DFT results

With r2SCAN+U+rVV10, we obtain for LiFeBr4 (I-4) an in-plane (ab) electron effective mass of 43 m_0 and an electron effective mass along the c axis of 17 m_0.
Calculations on AgCuAl2Te4 (silver copper aluminum telluride) (I-4) (temperature: 300 K) with r2SCAN+rVV10 yield a cubic anharmonic force as a percentage of the harmonic force at classical thermal displacements of 21, a four-phonon scattering as a percentage of all scattering of heat-carrying phonons of 21 and a percentage contribution of tunneling to thermal conductivity of 2.
Calculations on Rb2Na2IrO4 (rubidium sodium iridium oxide) (P21/c) with r2SCAN and HSE06 yield a vibrational frequency with the highest IR intensity of 604 cm-1, an IR intensity of the most intense mode of 1099 km/mol, a ΣI_IR of 3631 km/mol and a highest longitudinal-optic (LO) polar mode frequency of 710 cm-1.
Calculations on a zinc-site vacancy in LN-type zinc tin trioxide with r2SCAN with HSE06 band edges (remark: further charges may be stable) yield a ZPL energy for electron capture by the -1 charge state of 1.77 eV, a reorganization energy for electron capture by the q = -1 defect of 0.94 eV, a mean phonon energy E_ph for capture of an electron by the -1 charge state of 53 meV, a Huang–Rhys factor (lower bound) for electron capture in the -1 charge state of 17.6, a classical barrier for electron capture by multiphonon emission at a center of charge -1 of 0.18 eV and a luminescence band maximum for radiative capture of an electron by the defect with charge -1 of 0.83 eV.
With r²SCAN, we obtain for LaPt5Ge2 (lanthanum platinum germanide) (Immm) a ρλ figure of merit along the worst transport axis of 22.2 ×10⁻¹⁶ Ω m².
Calculations on cubic LaSn3(110) on top of ε-Cu15Si4(110) with r2SCAN+rVV10 yield a W_sep of 2.25 J/m², a minimum distance across the interface d_min of 2.53 Å and a contact potential difference (CPD) of -1.09 eV.
With PBEsol, we obtain for CaIr2O5 (Pnnm) (compare: mixture) a V_0 (PBEsol) of 11.29 Å^3/atom, an energy of formation ΔE_f (GGA-PBEsol) of -1.408 eV per atom and a maximum local magnetic moment (PBEsol) of 0.00 μB.
Calculations on Rb3Au7 (Cmmm) with r²SCAN yield a phonon-limited resistivity along the most conductive direction at room temperature of 18.98 micro-ohm cm.